DFT results

In–Ga–Zn–O glass (14.3 at.% In, 14.3 at.% Ga, 14.3 at.% Zn and 57.1 at.% O), Se-for-Ga substitution | HSE06 (remark: this method missed its lab check; a learned potential made the glass) | standard deviation of the site distribution of vertical levels for the +2 to +1 transition, referenced to the valence band top: 0.19 eV | standard deviation of the site distribution of vertical levels for the 0 to +1 transition, referenced to the valence band top: 0.20 eV
melt-quenched amorphous O<sub>66.67</sub>Zr<sub>33.33</sub>, O-site N | HSE06 (remark: this method missed its lab check; a learned potential made the glass) | standard deviation of the site distribution of vertical levels for the 0 to +1 transition, referenced to the valence band top: 0.18 eV | standard deviation of the site distribution of vertical levels for the 0 to -1 transition, referenced to the valence band top: 0.47 eV | standard deviation of the site distribution of vertical levels for the -1 to 0 transition, referenced to the valence band top: 0.40 eV
melt-quenched amorphous Al<sub>28.57</sub>Mg<sub>14.29</sub>O<sub>57.14</sub>, interstitial N | HSE06 (remark: this method missed its lab check; a learned potential made the glass) | standard deviation of the site distribution of vertical levels for the +1 to 0 transition, referenced to the valence band top: 0.77 eV | standard deviation of the site distribution of vertical levels for the 0 to +1 transition, referenced to the valence band top: 0.24 eV | standard deviation of the site distribution of vertical levels for the -1 to 0 transition, referenced to the valence band top: 0.44 eV | standard deviation of the site distribution of vertical levels for the -2 to -1 transition, referenced to the valence band top: 0.29 eV | standard deviation of the site distribution of vertical levels for the -3 to -2 transition, referenced to the valence band top: 0.43 eV
melt-quenched amorphous La<sub>40</sub>O<sub>60</sub>, La-site Ir | HSE06 (remark: this method missed its lab check; a learned potential made the glass) | standard deviation of the site distribution of vertical levels for the -2 to -1 transition, referenced to the valence band top: 0.42 eV
melt-quenched amorphous O<sub>66.67</sub>Te<sub>33.33</sub>, Te-site As | HSE06 (remark: this method missed its lab check; a learned potential made the glass) | standard deviation of the site distribution of vertical levels for the 0 to +1 transition, referenced to the valence band top: 0.32 eV | standard deviation of the site distribution of vertical levels for the 0 to -1 transition, referenced to the valence band top: 0.36 eV
melt-quenched amorphous Al<sub>25</sub>Hf<sub>12.5</sub>O<sub>62.5</sub>, Al-site Ga | HSE06 (remark: this method missed its lab check; a learned potential made the glass; only 3 of 6 sites gave a value; often inside a band) | standard deviation of the site distribution of vertical levels for the -1 to -2 transition, referenced to the valence band top: 0.21 eV